Calculated properties

| Crystal | Space group | Case | Functional | Result |
|---|---|---|---|---|
| Pt6AgSn | P4/mmm | - | r²SCAN | bare plasma frequency ω_pl 5.13 eV; rms band velocity at the Fermi level 3.90 ×10⁵ m/s; ρ_0 × λ 8.05 ×10⁻¹⁶ Ω m²; minimum unscreened plasma frequency 5.12 eV; maximum plasma frequency 5.14 eV; electrical resistivity times electron mean free path (ρ·λ) for transport along the best axis 8.00 ×10⁻¹⁶ Ω m² |
| LaZn2Al2 | I4/mmm | (112) surface, ending in Zn over LaAl2 | r²SCAN | work function 3.7 eV |
| Rh3MnLa2P4 | P-4m2, tetragonal | - | r²SCAN | bulk elastic modulus 136 GPa |
| Bi2Rb3Cl9 | P321, trigonal | - | r2SCAN + spin-orbit coupling | spin-orbit-induced spin splitting in the valence band 0.00 meV; SOC-induced conduction-band spin splitting 13 meV; spin-splitting strength α in the conduction band 0.24 eV Å |